DFT results

Within DFT-r2SCAN, ScPtAlSi (#12) is found to have an optical reflectivity R at 450 nm of 51 %, an optical reflectivity R at 550 nm of 51 %, an optical reflectivity R at 633 nm of 56 % and an optical reflectivity R at 650 nm of 56 %.
BaPd2P3 (P21/c) was studied in DFT-r2SCAN, where its calculated bandgap energy equals 0.1 eV.
CaAuZn2Al (#44) was studied in DFT-r2SCAN, where its smallest zinc–zinc separation d_min equals 2.53 angstrom, its nearest-neighbour bond length d(Au–Zn) equals 2.56 angstrom, its nearest-neighbour bond length d(Au–Al) equals 2.58 angstrom and its nearest-neighbour bond length d(Ca–Au) equals 3.20 angstrom.
Within DFT-r2SCAN, CaNiSi2 (#194) is found to have a reflection dip wavelength λ_dip of 460 nm and a reflectivity at the dip of 36 %.
Ni on Sn's site in BaSnF6 (R-3) was studied in DD-RSH-CAM, where its trap level Et − Ev (+/0) equals 2.84 eV, its trap depth Ec − Et (+/0) equals 8.96 eV, its trap level Et − Ev (0/−) equals 4.25 eV, its trap depth Ec − Et (0/−) equals 7.55 eV, its trap level Et − Ev (−/2−) equals 5.99 eV and its trap depth Ec − Et (−/2−) equals 5.80 eV.
Within DFT-r2SCAN, YMn6Al6 (#44) is found to have a volume per atom of 16 Å³/atom.
Within r2SCAN+U+rVV10, Cs2CrCl5 (P4/mmm) is found to have a net spin moment of 0.0 μB/atom.
amorphous ITO (In:Sn = 80:20) was studied in r2SCAN+rVV10 (remark: a learned potential made the glass), where its harmonic vibrational heat capacity per unit mass at 500 K equals 0.417 J/(g K) and its harmonic vibrational heat capacity per unit mass at 600 K equals 0.429 J/(g K).
Rb2MnBr4 (#11) was studied in r2SCAN+U+rVV10, where its spacing between the uppermost valence band and the next one of like spin equals 0.00 eV.
Ca3Ni6Cu2Al (R-3m) was studied in DFT-r2SCAN, where its formation energy equals -0.2 eV/atom.
Se_Al in ordered AgAlTe0.5Se1.5 (#5) (in the growth that favours it most) was studied in r2SCAN+rVV10 with HSE06 band edges (remark: further charges may be stable), where its ΔEf(q = +2) with the Fermi energy at the VBM equals 2.48 eV, its ΔEf(q = +1) with the Fermi energy at the VBM equals 2.00 eV, its ΔEf(q = 0) with the Fermi energy at the VBM equals 2.61 eV, its ΔEf(q = -1) with the Fermi energy at the VBM equals 3.55 eV, its ΔEf(q = -2) with the Fermi energy at the VBM equals 5.65 eV and its ΔEf(q = -3) with the Fermi energy at the VBM equals 7.56 eV.
MnFe2Co (#139) was studied in DFT-r2SCAN, where its elastic stiffness C11 equals 205 GPa, its elastic stiffness C12 equals 146 GPa, its elastic stiffness C13 equals 108 GPa, its elastic stiffness C33 equals 230 GPa, its elastic stiffness C44 equals 131 GPa and its elastic stiffness C66 equals 156 GPa.